Simulation summary

- VGeSi (I4mm): PET-OMAD-S (machine-learned potential) lowest optical-branch frequency at the BZ center (negative for an imaginary mode) 219.3 1/cm, linear CTE α_avg (300 K) 10.07 ppm/°C, in-plane (⊥ c) coefficient of linear thermal expansion at 300 K 9.014 ppm/°C, CTE ∥ c at 300 K 12.19 ppm/°C, Grüneisen parameter at 300 K 1.730, Cp at 300 K 67.59 J/(mol K)
- monoclinic Li8Bi2PdO10 (C2/m): r2SCAN heat capacity at constant volume (50 K) 48 J/(mol K), heat capacity at constant volume (100 K) 151 J/(mol K), heat capacity at constant volume (200 K) 326 J/(mol K), heat capacity at constant volume (298 K) 412 J/(mol K), heat capacity at constant volume (600 K) 491 J/(mol K), heat capacity at constant volume (1000 K) 512 J/(mol K)
- monoclinic Sr3Ag3Zn (C2/m): r2SCAN energy above the ground-state hull 7 meV/atom, atomization energy per atom 2.49 eV/atom, DOS at the Fermi level 0.46 per eV per atom, bare Sommerfeld coefficient 7.63 mJ/(mol K²), ρ_calc 5.38 g/cc
- trigonal VHf3S4Te4 (P3m1), shear strain of +2.4% between the [11-20] and [0001] directions: PBEsol+DMFT electronic specific heat coefficient 20.45 mJ/(mol K²)
- monoclinic Tl2MnI2Br4 (C2/m): r2SCAN+U+rVV10 energy above the ground-state hull 128 meV/atom, DOS at the Fermi level 0.03 per eV per atom, bare Sommerfeld coefficient 0.54 mJ/(mol K²), ρ_calc 5.99 g/cc, formation enthalpy with spin-orbit coupling -0.690 eV/atom
- Ti9O2N4 (P-3c1): r2SCAN, harmonic r²SCAN-calculated S_vib at 298 K 246 J/(mol K), ω_max(Γ) (r2SCAN, no LO-TO splitting) 636 1/cm, frequency of the leading phonon instability in r²SCAN (negative, 0 if no mode is unstable) 0 1/cm, min. optical phonon freq. at Γ (DFT-r2SCAN, neg. if imag.) 111 1/cm, average phonon frequency ⟨ω⟩ calculated with r2SCAN 366 1/cm, phonon zero-point energy computed with the r2SCAN functional 68.1 meV/atom
- non-crystalline Si39.6Al3O5.2N52.3: r2SCAN+rVV10 (remark: a learned potential made the glass) phonon contribution to the entropy at 300 K 1.21 k_B per atom, E_ZPE 111 meV/atom
- cubic CrFe3 (Fm-3m): r2SCAN energy above the ground-state hull 140 meV/atom, atomization energy per atom 4.23 eV/atom, DOS at the Fermi level 0.76 per eV per atom, bare Sommerfeld coefficient 7.16 mJ/(mol K²), ρ_calc 7.63 g/cc
- MnFe (Imma): r2SCAN energy above the ground-state hull 108 meV/atom, atomization energy per atom 3.84 eV/atom, DOS at the Fermi level 0.51 per eV per atom, bare Sommerfeld coefficient 2.38 mJ/(mol K²), ρ_calc 7.17 g/cc
- Ti2NbCr3Ge3 (Amm2), double counting: fixed, bands: r2scan, kelvin: 600: r2SCAN+DMFT at 600 K with a fixed double counting magnetic-ion character at the poorer band edge in DMFT, set to 0 if gapless or if a wide band determines the gap 0.00 %, electronic heat capacity coefficient by DMFT 81.9 mJ/(mol K²)
- orthorhombic Ca2MgCo2 (Immm), with the lattice vectors of Ca2MgRh2: PBEsol+DMFT electronic specific heat coefficient 46.455 mJ/(mol K²)
- Rh2B (Fdd2): r2SCAN energy above the ground-state hull 15 meV/atom, atomization energy per atom 5.99 eV/atom, DOS at the Fermi level 0.83 per eV per atom, bare Sommerfeld coefficient 5.91 mJ/(mol K²), ρ_calc 10.19 g/cc